{"formula": "FeRuSiZr", "sg": "F-43m", "xc": "PBEsol", "cell volume [Å³]": 218.3, "number of formula units Z": 4}
{"formula": "CoIr2W", "sg": "Amm2", "xc": "r2SCAN", "volume of the unit cell (16 atoms) [Å³]": 219.3}
{"formula": "Al4NbZr", "sg": "F-43m", "xc": "r2SCAN", "unit-cell volume (24 atoms) [Å³]": 399.2}
{"formula": "Mo4Pt4Ru4TaW3", "sg": "Immm", "xc": "PBEsol", "unit-cell volume (Z = 2) [Å³]": 472.6, "volume per atom [Å³]": 14.77}